WFeBa₂O₆ double perovskite (Fm-3m) was studied in MACE-MPA-0 (machine-learned potential), where its conventional cell volume equals 577.8 Å³, its number of atoms in the cell equals 40 and its volume per atom equals 14.44 Å³.
Within PBEsol, Al₂InP₂Sb (P3m1) is found to have a conventional cell volume (6 atoms) of 146.9 Å³.